DFT results

[r2SCAN+rVV10] Cs2RbAu(N3)2 (C2/m): volume of the conventional unit cell = 895.6 Å³, number of formula units Z = 4
[SevenNet-0 (machine-learned potential)] LaLu3O6 (R3): conventional cell volume (hexagonal axes) = 434.9 Å³, number of formula units Z = 3
[PET-OMAD-S (machine-learned potential)] La2AgAuSi2 (#12): unit-cell volume = 537.9 Å³, number of atoms in the cell = 24
[DFT (r2SCAN)] Al4MnPd5 (#123) (remark: not the ground state): conventional cell volume = 143.8 Å³, number of atoms in the cell = 10
[r2SCAN+rVV10] NiAsP (#31): unit cell volume = 89.04 Å³, number of formula units Z = 2
[DFT (r2SCAN)] Ca2PdPt (#225): unit-cell volume = 336.3 Å³, number of formula units Z = 4
[PET-OMAD-S (machine-learned potential)] WVSi2 (#187): volume of the conventional unit cell = 55.26 Å³, number of formula units Z = 1
[r2SCAN+D4] L12 YPd3 (Pm-3m): unit cell volume = 68.08 Å³, number of atoms in the cell = 4, volume per atom = 17.02 Å³
[PET-OMat-S (machine-learned potential)] Ba2ZrGeO6 (#225): unit cell volume (40 atoms) = 546.6 Å³
[DFT (r2SCAN)] Ce5Tl3 (#140): volume of the unit cell (Z = 4) = 1001 Å³
[DFT (r2SCAN)] zinc-blende beryllium telluride: unit cell volume = 181.1 Å³, number of atoms in the cell = 8, volume per atom = 22.64 Å³
[DFT (PBEsol)] Ba2SrPbF4Cl2I2 (#6): unit cell volume = 292.8 Å³, number of atoms in the cell = 12
[DFT (LDA)] CSi3 (#115): unit-cell volume = 57.37 Å³, number of atoms in the cell = 4
[DFT (PBEsol)] Ca3SnF2 (#63): unit cell volume = 535.9 Å³, number of atoms in the cell = 24, volume per atom = 22.33 Å³
[DFT (r2SCAN)] Ho2MgGe2 (P4/mbm): volume of the unit cell (Z = 2) = 218.4 Å³, volume per atom = 21.84 Å³
[DFT (PBE)] TiSiC2 (#186): unit cell volume (8 atoms) = 94.67 Å³